Calculated properties

Compound & Symmetry & System & Functional & Remark & Result \\
\hline
As₄XeKrO₆ & P1 & - & vdW-DF3-opt2 & - & density 3.70 g/cm³ \\
cubic BaF2 & Fm-3m & -1.5% uniaxial strain along [110] & LDA & - & mean electron effective mass 0.48 m_e \\
MoClF₂ & P4₂/mnm & - & a study of an altermagnet's splitting in HSE06 (with r2SCAN+U's k-mesh correction) & - & mean altermagnetic splitting in HSE06 0.026 eV \\
SnRaSe₂ & Cm & - & vdW-DF-cx & - & net magnetic moment 0.00 μB/atom \\
IrTl₂S₂Cl & P2₁/m & - & r2SCAN & - & density 8.12 g/cm³; energy above competing phases 116 meV/atom; cohesive energy 3.68 eV/atom \\
Ga₄PtRhLi₂ & R3̄m & - & r2SCAN & - & density of states within about 0.2 eV of the Fermi level 0.318 states/eV per atom \\
potassium lanthanum sulfide & R3̄m & - & HSE06@PBE & - & computed smallest direct gap 3.841 eV \\
Al₅ScN₆ & C2/m & substitutional S on the N site (S(N)) (site 2 of 2), substitution level 1/18 & WC & doubtful & net spin moment of the cell 0.000 μB; largest spin moment on one atom 0.000 μB \\
Zn₁₇Pb₃S₁₇ & P3m1 & wavelength: 555, thickness: 200 & r2SCAN, for the best-conducting or the mean polarisation & above a zero of ε1 at 0.89 eV that is too damped to count & energy of the lowest plasmon for the best-conducting or the mean polarisation 16.70 eV \\
Ni₂NaO₄ & C2/m & double counting: following, kelvin: 600 & PBEsol+DMFT at 600 K, paramagnetic & - & paramagnet's gap by DMFT 0.0 eV; mass enhancement by DMFT 1.9; electronic heat capacity coefficient γ by DMFT, per formula unit 41.2 mJ/(mol K²); paramagnet's largest lasting local moment along one axis by DMFT 0.5 μB; largest instantaneous local moment along one axis by DMFT 1.27 μB \\
Al₅Cu₃ & Pm & (001)-plane biaxial strain: -1.2% & LDA & - & density of states within about 0.2 eV of the Fermi level 0.289 states/eV per atom \\
La2Cu2O5 & P2/c & - & r2SCAN & - & density 6.85 g/cm³; energy above competing phases 67 meV/atom; cohesive energy 5.65 eV/atom \\
MgPd2Sn & Fm-3m & - & r2SCAN & - & phonon-limited resistivity at 300 K 10.1 μΩ cm \\
1T-hafnium(IV) sulfide & - & - & TPSS & - & computed smallest direct gap 1.862 eV \\
CsNa3Cl4 & Pm-3m & - & PBEsol & doubtful & hole mass (harmonic mean over directions) 0.897 m_e \\
Tl5TeI3 & P1 & - & G₀W₀@r2SCAN & - & computed band gap by G0W0 2.30 eV \\
alpha-titanium(II) oxide & C2/m & - & r2SCAN & the magnetic order is undecided & largest atomic moment 0.23 μB; magnetisation 0.00 T; size of the spin polarisation at Fermi level 0.0 %; lead of parallel spins over the best other order -3 meV per magnetic atom \\
MoPdAgCl₆ & C2/m & gap: HSE06, wavelength: 589, thickness: 500 & r2SCAN+U+rVV10 with independent particles and HSE06's gap, where absorption reaches 1 per μm & by direct transitions alone, 0.33 eV above the indirect gap & photon energy at which absorption reaches 1 per μm 1.90 eV \\
ZnHgCdTe₃ & Imm2 & (001)-plane biaxial strain: +1.5% & GLLB-SC & - & hole mass (harmonic mean over directions) 0.114 m_e \\
LiAsTe₂ & Cc & - & r2SCAN & - & net magnetic moment 0.00 μB/atom \\
Al₂InPAs₂ & I4̄m2 & - & LDA & without LO-TO splitting & highest zone-center phonon frequency 406 cm-1 \\
Ta₂AlLaS₈ & Cm & - & HSE06@PBE & - & computed smallest direct gap 1.955 eV \\
GaScYN₃ & P3m1 & - & PBEsol & - & elastic constant C13 100.6 GPa; elastic constant C33 378.6 GPa; elastic constant C44 79.84 GPa; Poisson's ratio (Hill average) 0.318; longitudinal speed of sound in a polycrystal 7.192 km/s; transverse speed of sound in a polycrystal 3.718 km/s \\
N2S3O5 & Cm & - & HSE06 & - & computed band gap 3.75 eV \\
Sc₃La & P6₃/mmc & - & PBE & - & density 4.09 g/cm³; energy above competing phases 67 meV/atom; cohesive energy 4.08 eV/atom; states at Fermi level 2.16 per eV per atom \\
chlorine nitrate & Cmc2₁ & - & rev-vdW-DF2 & - & density 1.98 g/cm³; energy above competing phases 33 meV/atom \\
Rh₂Zr & Fd3̄m & - & r2SCAN & - & density 10.04 g/cm³; energy above competing phases 180 meV/atom; cohesive energy 6.17 eV/atom; states at Fermi level 1.04 per eV per atom \\
TaTiGe₂ & P4/mmm & - & MACE-MPA-0 (machine-learned potential) & - & lowest optical phonon at the zone centre (negative if imaginary) 48.95 cm⁻¹ \\
AgPbSeF & Cmme & - & r2SCAN+rVV10 & - & density 8.28 g/cm³; energy above competing phases 25 meV/atom; cohesive energy 3.63 eV/atom \\
Ag₃Li₂KS₃ & P6₃22 & - & r2SCAN+rVV10 & - & computed least direct gap 1.18 eV \\
Pt2ScTe4I & P3m1 & - & r2SCAN+rVV10 & - & net magnetic moment 0.00 μB/atom \\
Li2HgGeO4 & I-42m & - & r2SCAN & - & formation energy -1.68 eV/atom \\